First-principles data

Task: estimate the GGA-PBEsol result for Sb2B3N5 (space group R3m).
Answer: conventional cell volume (hexagonal axes) 283.3 Å³, number of atoms in the cell 30 and volume per atom 9.443 Å³

Task: estimate the GGA-PBEsol result for tetragonal TiNbCN (space group No. 109).
Answer: cell volume V 163.5 Å³ and number of atoms in the cell 16

Task: estimate the r²SCAN result for rhombohedral ScGa3O6 (space group No. 146).
Answer: conventional cell volume (hexagonal axes) 304.2 Å³, number of atoms in the cell 30 and volume per atom 10.14 Å³

Task: estimate the GGA-PBEsol result for HfScZn4 (space group P63mc).
Answer: volume of the conventional unit cell (Z = 2) 191.1 Å³

Task: estimate the SCAN result for MgYNO (space group P4/mmm).
Answer: volume of the unit cell 50.52 Å³, number of formula units Z 1 and volume per atom 12.63 Å³

Q: What does r²SCAN give for SrCeS2F (space group P4/nmm)?
A: The volume of the unit cell is 235.7 Å³, the number of formula units Z is 2 and the volume per atom is 23.57 Å³.

Task: estimate the r2SCAN+rVV10 result for cubic Sc2Ge2O7 (space group No. 227).
Answer: cell volume V (88 atoms) 880.9 Å³

Q: What does GGA-PBEsol give for KDP-type NH6AsO4?
A: The conventional cell volume (48 atoms) is 457.4 Å³ and the volume per atom is 9.530 Å³.

Q: What does GGA-PBEsol give for Na2CdSe2 (space group Ibam)?
A: The cell volume V (20 atoms) is 516.0 Å³ and the volume per atom is 25.80 Å³.

Task: estimate the optPBE-vdW result for GeSi3 (space group P-6m2).
Answer: unit-cell volume 170.5 Å³ and number of formula units Z 2

Q: What does r²SCAN give for hexagonal Lu5Si3 (space group No. 193)?
A: The cell volume V (Z = 2) is 355.2 Å³.

Q: What does GGA-PBEsol give for monoclinic Ce2CoGe (space group No. 11)?
A: The volume of the unit cell is 163.9 Å³ and the number of formula units Z is 2.

Task: estimate the r²SCAN result for cubic Ba2MgMoO6 (space group No. 225).
Answer: volume of the conventional unit cell 531.2 Å³ and number of atoms in the cell 40

Q: What does PET-OMat-S+D3(BJ) (machine-learned potential) give for Al2NP (space group R3m)?
A: The unit cell volume (hexagonal axes) is 177.4 Å³, the number of atoms in the cell is 12 and the volume per atom is 14.78 Å³.

Q: What does optB88-vdW give for hexagonal Mo3WS8 (space group No. 187)?
A: The cell volume is 220.5 Å³ and the number of formula units Z is 1.

Q: What does r²SCAN give for rhombohedral LaZn3AlTi3O12 (space group No. 148)?
A: The conventional cell volume (hexagonal axes, 60 atoms) is 617.4 Å³.

Task: estimate the HISS result for TaTi2Mo5 (space group I4/mmm).
Answer: unit cell volume (16 atoms) 250.6 Å³

Task: estimate the GGA-PBEsol result for orthorhombic LaAgZn2Si (space group No. 44).
Answer: unit-cell volume 189.6 Å³, number of formula units Z 2 and volume per atom 18.96 Å³

Task: estimate the LDA result for orthorhombic BaSrSi4 (space group No. 20).
Answer: volume of the conventional unit cell 554.8 Å³ and number of formula units Z 4

Task: estimate the r2SCAN+rVV10 result for triclinic C11H11Br2NO5 (space group No. 2).
Answer: cell volume V (60 atoms) 643.2 Å³

Task: estimate the PET-MAD-S 1.6 (machine-learned potential) result for hexagonal V2CTe (space group No. 194).
Answer: unit-cell volume (8 atoms) 111.7 Å³

Q: What does r2SCAN+rVV10 give for monoclinic K3Dy2HoS6 (space group No. 12)?
A: The conventional cell volume is 606.7 Å³ and the number of formula units Z is 2.

Task: estimate the GGA-PBEsol result for TaMo2 (space group Cmmm).
Answer: cell volume (Z = 4) 191.8 Å³ and volume per atom 15.98 Å³

Q: What does r²SCAN give for monoclinic Nb4W5 (space group No. 12)?
A: The unit cell volume (18 atoms) is 301.2 Å³.

Q: What does r²SCAN give for orthorhombic LaTeI (space group No. 62)?
A: The volume of the conventional unit cell is 474.6 Å³ and the number of formula units Z is 4.

Q: What does r2SCAN+rVV10 give for trigonal Pt3SSe5 (space group No. 156)?
A: The cell volume V (Z = 1) is 187.7 Å³.

Task: estimate the bond-order (force field) result for hexagonal ZnTe (space group No. 186).
Answer: conventional cell volume 109.6 Å³, number of atoms in the cell 4 and volume per atom 27.41 Å³

Q: What does r2SCAN+SOC give for V3Ru3Ga2 (space group R3m)?
A: The volume of the conventional unit cell (hexagonal axes) is 320.8 Å³ and the number of atoms in the cell is 24.

Q: What does PET-OMat-S (machine-learned potential) give for hexagonal LaPt4Ni (space group No. 191)?
A: The unit-cell volume is 216.4 Å³, the number of formula units Z is 2 and the volume per atom is 18.03 Å³.

Task: estimate the r²SCAN result for cubic NpSe (space group No. 225).
Answer: conventional cell volume 202.5 Å³ and number of atoms in the cell 8

Q: What does r2SCAN+U give for Li2RaCoO4 (space group I-42m)?
A: The unit cell volume (16 atoms) is 217.9 Å³.

Q: What does r²SCAN give for tetragonal Nb2PtNiCu2Al2 (space group No. 115)?
A: The unit cell volume is 114.2 Å³, the number of atoms in the cell is 8 and the volume per atom is 14.27 Å³.